| crystal | symmetry | theory | net magnetisation M of the isolated layer [μB per formula unit] | layer thickness d (between outermost atomic centres) [Å] | lattice strain on going from bulk to free-standing monolayer [%] | repeat distance per layer in the bulk [Å] | nearest atom-pair distance across the interlayer gap [Å] |
|---|---|---|---|---|---|---|---|
| chromic bromide | R-3, rhombohedral | r2SCAN+U+rVV10 | 3 | 2.88 | 0.0 | 6.11 | 3.84 |